derived from first-order quasi-harmonic phonons in HSE06 (with r²SCAN's k-mesh correction) gives MgAl10GeN12 [P-42m] an adiabatic-to-isothermal elastic relaxation strength at 300 K with the HSE06 hybrid functional of 2.41 parts per thousand.